{"formula": "MgZn5Se3Te3", "sg": "P3m1", "xc": "PBE+U", "cell volume [Å³]": 323.0, "number of formula units Z": 1}